Simulation summary

At the r²SCAN level, Br1 Cl3 Cs2 F2 Se1 (Fmm2, no. 42) (remark: doubtful: the cell and its end members may not have kept one structure) shows an energy of mixing ΔE_mix (reference states: Cs2SeF2Cl4 and Cs2SeF2Br4, both in space group I4/mmm) of 2.225 meV/atom.